Calculated properties

1. SnGe2Si6C (Cm): DFT-r2SCAN unit cell volume 395.4 Å³, number of atoms in the cell 20, volume per atom 19.77 Å³
2. VZrSi₂O₇ (C2): CHGNet 0.3.0 (machine-learned potential) unit cell volume 267.5 Å³, number of formula units Z 2, volume per atom 12.16 Å³
3. GaIn₂Pd₂ (Cm): DFT-r2SCAN volume of the unit cell 189.4 Å³, number of formula units Z 2, volume per atom 18.94 Å³
4. HfPdF₆ (R-3): DFT-r2SCAN unit cell volume (hexagonal axes, Z = 3) 364.3 Å³
5. chromium silicon telluride (CrSiTe₃) (R-3): MACE-MPA-0+D3(BJ) (machine-learned potential) cell volume V (hexagonal axes) 802.8 Å³, number of atoms in the cell 30, volume per atom 26.76 Å³
6. Pd₆Mg₅Y (P2/m): DFT-r2SCAN cell volume V (Z = 1) 201.1 Å³
7. face-centered cubic platinum: SCAN+rVV10 volume of the unit cell 58.93 Å³, number of atoms in the cell 4
8. Sc2H2FBr3 (P3m1): HSE06+D3 cell volume V (Z = 1) 138.5 Å³